First-principles data

Calculations on ScRhGe [Pnma] with DFT (r2SCAN) yield an E_f of -1.05 eV/atom.
Calculations on Np₂Tl₃NaTe₆ [C2/m, No. 12] with r2SCAN+rVV10 yield an E_f of -0.85 eV/atom.
With DFT (r2SCAN), we obtain for Ba3Y2ReO9 [P-3m1] an E_f of -3.07 eV/atom.
With r2SCAN+U, we obtain for LiVO(PO4) [Pnma] an E_f of -2.58 eV/atom.
With DFT (r2SCAN), we obtain for InBa₂SbO₆ [Fm3̄m, No. 225] an E_f of -2.41 eV/atom.
With r2SCAN+U, we obtain for MnV2SbO8 [Cmmm] an E_f of -2.15 eV/atom.
Calculations on SnPd₂Mg₃ [P4/mmm, No. 123] with DFT (r2SCAN) yield an E_f of -0.52 eV/atom.
Calculations on Sn₃Ag₂In₂ [I4/mmm, No. 139] with DFT (LDA) (remark: doubtful: it includes the strain energy of another functional's geometry) yield an E_f of 0.05 eV/atom.
Calculations on MnRh2Ge4 [P4/mmm] with DFT-PBEsol yield an E_f of -0.26 eV/atom.
With GAM, we obtain for AuAg2Sn4 [C2/m] (remark: doubtful: it includes the strain energy of another functional's geometry) an E_f of 0.11 eV/atom.
Calculations on Al₁₂Ni₇Mg₂ [P6̄, No. 174] with DFT (r2SCAN) yield an E_f of -0.42 eV/atom.
Calculations on Pd₂RhLa₈ [C2/m, No. 12] with DFT (r2SCAN) yield an E_f of -0.46 eV/atom.